BaHI (space group P4/nmm); r2SCAN+rVV10; unit cell volume: 170.8 Å³; number of atoms in the cell: 6
V2WSi2 (space group P4/mbm); DFT-r2SCAN; unit cell volume: 133.7 Å³; number of formula units Z: 2